Calculated properties

r2SCAN+rVV10 shifted to the HSE06 gap predicts that Fr4PuO5 (I4) has a n(0) of 1.91, an ε_inf of 3.63, a refractive index at 589 nm of 1.95, a birefringence in the long-wavelength limit of 0.077, a birefringence value (Δn) at λ = 589 nm of 0.077 and a V-number of 27.

r2SCAN shifted to the HSE06 gap predicts that perovskite NdRhO3 (Pnma) has a n(0) of 2.66, an ε_inf of 7.07, a refractive index at 589 nm of 2.95, a birefringence in the long-wavelength limit of 0.112, a birefringence value (Δn) at λ = 589 nm of 0.172 and a photon energy at which the direct absorption coefficient reaches 1 μm⁻¹ of 2.54 eV.

r2SCAN+U+rVV10 shifted to the HSE06 gap gives Cs2TlCrBr6 (Fm-3m) a n(0) of 2.08, an ε_inf of 4.33, a refractive index at 589 nm of 2.34, a photon energy at which the direct absorption coefficient reaches 1 μm⁻¹ of 2.55 eV, a calculated energy difference ΔE (absorption onset minus band gap) of 0.00 eV and a photon energy at which the direct absorption coefficient reaches 10 μm⁻¹ of 2.64 eV.

r2SCAN+rVV10 shifted to the HSE06 gap predicts that Mn(NH2)2F2 (C2/m) has a n(0) of 1.96, an ε_inf of 3.86, a refractive index at 589 nm of 2.07, a birefringence in the long-wavelength limit of 0.345, a birefringence value (Δn) at λ = 589 nm of 0.515 and a V-number of 9.2.

r2SCAN shifted to the HSE06 gap predicts that NaCaMnH6 (F-43m) has a n(0) of 1.85, an ε_inf of 3.44, a refractive index at 589 nm of 1.90, a photon energy at which the direct absorption coefficient reaches 1 μm⁻¹ of 3.80 eV, a calculated energy difference ΔE (absorption onset minus band gap) of 1.13 eV and a photon energy at which the direct absorption coefficient reaches 10 μm⁻¹ of 5.47 eV.

r2SCAN+rVV10 shifted to the HSE06 gap gives BiPSe4 (C2/c) a n(0) of 2.96, an ε_inf of 8.75, a refractive index at 589 nm of 3.45, a birefringence in the long-wavelength limit of 0.587, a birefringence value (Δn) at λ = 589 nm of 0.777 and a photon energy at which the direct absorption coefficient reaches 1 μm⁻¹ of 1.57 eV.

r2SCAN shifted to the HSE06 gap predicts that Ag2Nb4O11 (Cc) has a n(0) of 2.34, an ε_inf of 5.47, a refractive index at 589 nm of 2.43, a birefringence in the long-wavelength limit of 0.114, a birefringence value (Δn) at λ = 589 nm of 0.145 and a V-number of 19.

r2SCAN+rVV10 shifted to the HSE06 gap gives ZnInGaTe4 (I-4) a n(0) of 2.97, an ε_inf of 8.82, a refractive index at 589 nm of 3.56, a birefringence in the long-wavelength limit of 0.063, a birefringence value (Δn) at λ = 589 nm of 0.133 and a photon energy at which the direct absorption coefficient reaches 1 μm⁻¹ of 1.92 eV.

r2SCAN+rVV10 shifted to the HSE06 gap predicts that GaPaCl5 (C2/c) has a n(0) of 1.78, an ε_inf of 3.17, a refractive index at 589 nm of 1.81, a birefringence in the long-wavelength limit of 0.082, a birefringence value (Δn) at λ = 589 nm of 0.089 and a V-number of 34.

r2SCAN shifted to the HSE06 gap + SOC gives PbInIO6 (P312) a n(0) of 2.04, an ε_inf of 4.18, a refractive index at 589 nm of 2.12, a birefringence in the long-wavelength limit of 0.001, a birefringence value (Δn) at λ = 589 nm of 0.012 and a V-number of 16.

r2SCAN shifted to the HSE06 gap predicts that Mg3Sn2O7 (Cmc2_1) has a n(0) of 1.84, an ε_inf of 3.40, a refractive index at 589 nm of 1.88, a birefringence in the long-wavelength limit of 0.004, a birefringence value (Δn) at λ = 589 nm of 0.005 and a V-number of 38.

r2SCAN+rVV10 shifted to the HSE06 gap gives CaSc2Se4 (Fd-3m) a n(0) of 2.45, an ε_inf of 5.98, a refractive index at 589 nm of 2.65, a photon energy at which the direct absorption coefficient reaches 1 μm⁻¹ of 2.77 eV, a calculated energy difference ΔE (absorption onset minus band gap) of 0.16 eV and a photon energy at which the direct absorption coefficient reaches 10 μm⁻¹ of 3.19 eV.

r2SCAN+rVV10 shifted to the HSE06 gap gives Fr2LiCmI6 (Fm-3m) a n(0) of 1.92, an ε_inf of 3.70, a refractive index at 589 nm of 1.98, a V-number of 25, a photon energy at which the direct absorption coefficient reaches 1 μm⁻¹ of 4.15 eV and a calculated energy difference ΔE (absorption onset minus band gap) of 0.11 eV.

r2SCAN+rVV10 shifted to the HSE06 gap gives Tl4HgF4 (I4/m) a n(0) of 2.27, an ε_inf of 5.16, a refractive index at 589 nm of 2.43, a birefringence in the long-wavelength limit of 0.046, a birefringence value (Δn) at λ = 589 nm of 0.072 and a photon energy at which the direct absorption coefficient reaches 1 μm⁻¹ of 3.27 eV.

r2SCAN+rVV10 shifted to the HSE06 gap gives HgInAlSe4 (I-4) a n(0) of 2.62, an ε_inf of 6.86, a refractive index at 589 nm of 2.95, a birefringence in the long-wavelength limit of 0.003, a birefringence value (Δn) at λ = 589 nm of 0.010 and a photon energy at which the direct absorption coefficient reaches 1 μm⁻¹ of 1.89 eV.

r2SCAN+rVV10 shifted to the HSE06 gap gives CsH3PO3F (P2_1/c) a n(0) of 1.54, an ε_inf of 2.38, a refractive index at 589 nm of 1.55, a birefringence in the long-wavelength limit of 0.034, a birefringence value (Δn) at λ = 589 nm of 0.034 and a V-number of 77.

r2SCAN shifted to the HSE06 gap + SOC predicts that Sr6Bi2Al12O27 (R3) has a n(0) of 1.75, an ε_inf of 3.07, a refractive index at 589 nm of 1.78, a birefringence in the long-wavelength limit of 0.013, a birefringence value (Δn) at λ = 589 nm of 0.011 and a V-number of 34.

r2SCAN+rVV10 shifted to the HSE06 gap predicts that In4SiS4 (Cc) has a n(0) of 3.34, an ε_inf of 11.2, a refractive index at 589 nm of 3.58, a birefringence in the long-wavelength limit of 0.485, a birefringence value (Δn) at λ = 589 nm of 0.748 and a photon energy at which the direct absorption coefficient reaches 1 μm⁻¹ of 1.30 eV.

r2SCAN+U shifted to the HSE06 gap predicts that NaCr(CO3)(SO4) (P2_1) has a n(0) of 1.64, an ε_inf of 2.68, a refractive index at 589 nm of 1.66, a birefringence in the long-wavelength limit of 0.168, a birefringence value (Δn) at λ = 589 nm of 0.181 and a V-number of 45.

r2SCAN shifted to the HSE06 gap gives CuAl2(P2O7)2 (P21/c) a n(0) of 1.58, an ε_inf of 2.48, a refractive index at 589 nm of 1.59, a birefringence in the long-wavelength limit of 0.041, a birefringence value (Δn) at λ = 589 nm of 0.046 and a V-number of 64.

r2SCAN+rVV10 shifted to the HSE06 gap gives K5AuPoO2 (P4/mmm) a n(0) of 1.86, an ε_inf of 3.46, a refractive index at 589 nm of 1.94, a birefringence in the long-wavelength limit of 0.129, a birefringence value (Δn) at λ = 589 nm of 0.171 and a photon energy at which the direct absorption coefficient reaches 1 μm⁻¹ of 2.93 eV.

r2SCAN shifted to the HSE06 gap gives KMnTeO6 (P312) a n(0) of 2.39, an ε_inf of 5.70, a refractive index at 589 nm of 2.25, a birefringence in the long-wavelength limit of 0.732, a birefringence value (Δn) at λ = 589 nm of 0.583 and a photon energy at which the direct absorption coefficient reaches 1 μm⁻¹ of 1.21 eV.

r2SCAN shifted to the HSE06 gap gives Dy4Si3S12 (P2_1/c) a n(0) of 2.33, an ε_inf of 5.41, a refractive index at 589 nm of 2.43, a birefringence in the long-wavelength limit of 0.026, a birefringence value (Δn) at λ = 589 nm of 0.033 and a V-number of 18.

r2SCAN+rVV10 shifted to the HSE06 gap gives NaBaAgSnSe4 (I-4) a n(0) of 2.45, an ε_inf of 5.98, a refractive index at 589 nm of 2.72, a birefringence in the long-wavelength limit of 0.137, a birefringence value (Δn) at λ = 589 nm of 0.169 and a photon energy at which the direct absorption coefficient reaches 1 μm⁻¹ of 2.30 eV.

r2SCAN+U shifted to the HSE06 gap gives KLiWF6 (C2/c) a n(0) of 1.47, an ε_inf of 2.17, a refractive index at 589 nm of 1.49, a birefringence in the long-wavelength limit of 0.019, a birefringence value (Δn) at λ = 589 nm of 0.021 and a photon energy at which the direct absorption coefficient reaches 1 μm⁻¹ of 6.07 eV.

r2SCAN shifted to the HSE06 gap gives PbSn(PO4)2 (P2_1/c) a n(0) of 1.78, an ε_inf of 3.16, a refractive index at 589 nm of 1.80, a birefringence in the long-wavelength limit of 0.018, a birefringence value (Δn) at λ = 589 nm of 0.019 and a V-number of 47.

r2SCAN+rVV10 shifted to the HSE06 gap predicts that C15H8O7S (P-1) has a n(0) of 1.97, an ε_inf of 3.88, a refractive index at 589 nm of 2.29, a birefringence in the long-wavelength limit of 0.636, a birefringence value (Δn) at λ = 589 nm of 1.216 and a photon energy at which the direct absorption coefficient reaches 1 μm⁻¹ of 2.27 eV.

r2SCAN+rVV10 shifted to the HSE06 gap predicts that Cs3ScSb2 (Ibam) has a n(0) of 2.50, an ε_inf of 6.25, a refractive index at 589 nm of 3.27, a birefringence in the long-wavelength limit of 0.170, a birefringence value (Δn) at λ = 589 nm of 0.237 and a photon energy at which the direct absorption coefficient reaches 1 μm⁻¹ of 1.63 eV.

r2SCAN shifted to the HSE06 gap predicts that RbRhF6 (R-3) has a n(0) of 1.76, an ε_inf of 3.12, a refractive index at 589 nm of 2.61, a birefringence in the long-wavelength limit of 0.084, a birefringence value (Δn) at λ = 589 nm of 1.869 and a photon energy at which the direct absorption coefficient reaches 1 μm⁻¹ of 2.09 eV.

r2SCAN+rVV10 shifted to the HSE06 gap predicts that TlH2SCl (Pmma) has a n(0) of 1.92, an ε_inf of 3.70, a refractive index at 589 nm of 1.99, a birefringence in the long-wavelength limit of 0.040, a birefringence value (Δn) at λ = 589 nm of 0.055 and a V-number of 18.

r2SCAN+rVV10 shifted to the HSE06 gap gives Na3Dy2TmTe6 (C2/m) a n(0) of 2.61, an ε_inf of 6.82, a refractive index at 589 nm of 2.93, a birefringence in the long-wavelength limit of 0.173, a birefringence value (Δn) at λ = 589 nm of 0.308 and a photon energy at which the direct absorption coefficient reaches 1 μm⁻¹ of 2.92 eV.

r2SCAN+rVV10 shifted to the HSE06 gap predicts that Cs2Cu2MgBr6 (C2/m) has a n(0) of 1.87, an ε_inf of 3.48, a refractive index at 589 nm of 1.92, a birefringence in the long-wavelength limit of 0.058, a birefringence value (Δn) at λ = 589 nm of 0.069 and a V-number of 17.